Simulation summary

1. CdZnSe$_2$ (Pmn2$_1$, no. 31), holes in the valence band: r²SCAN+SOC highest power factor over relaxation time (with a coefficient of at least 100 microvolt per K, 300 K) 4.2 ×10¹⁰ W/(m K² s)